At the PBEsol level, Sn2GeSiO8 [Cmm2] shows a conventional cell volume of 248.0 Å³, a number of atoms in the cell of 24 and a volume per atom of 10.33 Å³.